We ran r2SCAN+rVV10 shifted to the HSE06 gap on Ba2Te2S5 (No. 2) and found that its photon energy at which the direct absorption coefficient reaches 10 μm⁻¹ is 1.45 eV, its absorption coefficient at 589 nm from direct transitions is 25 per μm and its η_max of an ideal 0.5 μm thick solar cell (direct transitions only) is 26.8 %.
We ran r2SCAN shifted to the HSE06 gap on RbBaCrH6 (F-43m) and found that its photon energy at which the direct absorption coefficient reaches 10 μm⁻¹ is 5.60 eV, its absorption coefficient at 589 nm from direct transitions is 0.00 per μm and its η_max of an ideal 0.5 μm thick solar cell (direct transitions only) is 0.0 %.
When BaSrCaSeO6 (No. 216) is calculated with r2SCAN shifted to the HSE06 gap, the photon energy at which the direct absorption coefficient reaches 10 μm⁻¹ is 6.00 eV, the absorption coefficient at 589 nm from direct transitions is 0.00 per μm and the η_max of an ideal 0.5 μm thick solar cell (direct transitions only) is 0.0 %.